DFT results

DFT-r2SCAN gives ScHf2NbC4 (P2/m) (remark: metallic, and in good metals electrons carry most of the heat) a Pugh's ductility index (B/G) of 1.31, a longitudinal sound velocity of 7.24 km/s, a transverse sound velocity of 4.45 km/s, a mean sound speed of 4.91 km/s, a Debye characteristic temperature of 637 K and a glass limit of κ$_{lat}$ of 1.7 W m⁻¹ K⁻¹.

DFT-HSE06 predicts that LaMn2AlGaGe (P4mm) (remark: doubtful: it relaxed to a cell whose proportions differ from the given one's by over 8%) has an elastic constant C$_{44}$ of -55.66 GPa and a largest atomic spin magnetic moment of 4.345 μB.

DFT-r2SCAN gives triclinic lithium cadmium borate (LiCdBO$_{3}$) (P-1) (temperature: 300 K) a lattice contribution to the thermal conductivity along a within one grain of size 100 nm of 3.3 W m⁻¹ K⁻¹, a κ$_{L}$ along b in a single 100 nm grain of 3.9 W m⁻¹ K⁻¹ and a lattice thermal conductivity κ$_{L}$ of an individual 100 nm crystallite along the c axis of 2.9 W m⁻¹ K⁻¹.

DFT-PBEsol predicts that tetragonal Al$_{8}$Ge (I4/mmm) has an atomic volume of 16.4 Å3/atom.

DFT-PBEsol gives monoclinic Sr$_{4}$Ga$_{2}$Ge$_{2}$BiAs (Pm) a formation enthalpy of -0.58 eV/atom.

DFT-r2SCAN gives tetragonal RuPd$_{2}$In$_{3}$ (P4/mmm) a product of resistivity and electron mean free path along the least favourable axis of 15.1 ×10⁻¹⁶ Ω m².

r2SCAN + spin-orbit coupling gives electron carriers in monoclinic SiAsS$_{3}$ (C2/m) a peak τ-scaled power factor σS²/τ at 300 K of 10 ×10¹⁰ W/(m K² s), a peak τ-scaled power factor σS²/τ at 600 K of 24 ×10¹⁰ W/(m K² s) and a peak τ-scaled power factor σS²/τ at 900 K of 39 ×10¹⁰ W/(m K² s).

r2SCAN with HSE06 band edges predicts that Al$_{2}$O$_{3}$ with a crystalline AlMo metal gate, with 2 O/nm² at the interface (remark: a learned potential made the glass; doubtful) has a p-SBH of 4.361 eV.

r2SCAN + spin-orbit coupling predicts that BiIrTe (P213) (remark: The undoped crystal's own electrons and holes change the coefficient by 10 μV/K or more up to 10¹⁸ per cm³ at 600 K and up to 10¹⁹ at 900 K, and the second set's often at heavier doping and lower temperature too. Those values hang on the gap, and on giving electrons and holes the same relaxation time. r2SCAN usually makes a gap too narrow. HSE06 gives these bands a gap of 0.86 eV) has an intrinsic carrier concentration n$_{i}$ at T = 300 K of 5.6e+14 cm^-3, an intrinsic carrier concentration n$_{i}$ at T = 600 K of 5.3e+17 cm^-3 and an intrinsic carrier concentration n$_{i}$ at T = 900 K of 7.8e+18 cm^-3.

DFT-r2SCAN gives orthorhombic YPtSn (Pnma) an Y-site V$_{zz}$ of 1.08 ×10²¹ V/m², a Sn-site V$_{zz}$ of 11.1 ×10²¹ V/m² and an EFG asymmetry parameter η at the Sn site of 0.01.

DFT-r2SCAN gives hexagonal Y$_{2}$AgCuO$_{4}$ (P-6m2) a mean net atomic charge of Ag from Bader analysis of 0.48 e, a mean net atomic charge of Y from Bader analysis of 2.23 e, a mean net atomic charge of Cu from Bader analysis of 0.55 e and a mean net atomic charge of O from Bader analysis of -1.37 e.

DFT-HSE06 predicts that orthorhombic AgInPoSe (I2$_{1}$2$_{1}$2$_{1}$) has a computed electronic band gap of 0.46 eV.